Simulation summary

Task: estimate the PET-OMat-S (machine-learned potential) result for ordered Mg0.25Zn0.5Hg0.25S0.25Te0.75 (Pm, no. 6).
Answer: unit-cell volume 239.2 Å³ and number of atoms in the cell 8